DFT results

Zr$_3$Rh$_2$PdZnIn$_2$ (Amm2) by r2SCAN meta-GGA -> stiffness matrix element C$_{11}$ 152 GPa, stiffness matrix element C$_{12}$ 118 GPa, stiffness matrix element C$_{13}$ 117 GPa, stiffness matrix element C$_{22}$ 200 GPa, stiffness matrix element C$_{23}$ 110 GPa, stiffness matrix element C$_{33}$ 214 GPa
Fe2Se3S (Pm) by r2SCAN meta-GGA -> frequency of the most intense Raman mode 208 cm⁻¹, area % of the strongest Raman peak 30, scattering efficiency of the strongest Raman line 17000 ×10⁻⁹ per cm per sr, Raman scattering efficiency dS/dΩ summed over all modes 57000 ×10⁻⁹ per cm per sr, average electronic dielectric constant 17.78
Pb6O4(BO3)(NO3) (Pmmn) by r²SCAN+rVV10 -> density-of-states mass m$_d$* for holes 8.4 m0, 300 K effective density of valence-band states N$_V$ 6.1e+20 cm⁻³, splitting of the top two valence bands 0.00 eV
YAg(CO$_3$)$_2$ (C2/c) by GW (G0W0@r²SCAN) -> theoretical band gap E$_g$ 6.01 eV